crystal; symmetry; system; method; result
Ga7BN8; Cm, no. 8; -; DFT-r2SCAN; "implicit (volume expansion) part of the temperature derivative of the energy gap at 300 K -0.08 meV/K; zero-point lattice expansion (ZPLE) contribution to the band gap ZPR -50 meV; band gap shift at 300 K due to zero-point and thermal lattice expansion -60 meV"
Ba2HgF8; Immm; -; DFT-HSE06; theoretical energy band gap 0.18 eV
nickel cyanamide; R-3m, no. 166; -4.5% biaxial strain in the (0001) plane, other dimensions held; r2SCAN+rVV10; magnetic moment 0.00 μB/atom
Ta5Al4; P63/mcm, no. 193; -; DFT-r2SCAN; "unscreened free-carrier plasma energy ħω_p 2.75 eV; unscreened plasma energy (minimum over polarisation directions) 2.55 eV; lowest plasmon energy ħω_pl 19.40 eV; solar-weighted absorptance of an optically thick sample 44 %; daylight transmission at 10 nm thickness 23 %; width of the hyperbolic region 0.00 eV"
NbPtSi2; P4/nmm; -; DFT-HSE06; average volume per atom 15.1 Å3/atom
Mo2RuNi; P4/mmm, no. 123; -; DFT-PBEsol; Debye temperature from elastic wave velocities 488.9 K
NiPtBi6; C2/m, no. 12; -; r2SCAN+rVV10; "intraband plasma frequency 3.54 eV; root-mean-square Fermi velocity 5.07 ×10⁵ m/s; ρλ 21.6 ×10⁻¹⁶ Ω m²; smallest intraband plasma frequency 3.41 eV; largest principal value of ω_p 3.69 eV; ρ × λ (best axis) 19.9 ×10⁻¹⁶ Ω m²"
TiPdSb; F-43m; -; DFT-r2SCAN; "color coordinate L* 73; CIE a* 0.00; colour coordinate b* -3; C* value in CIELAB color space 3"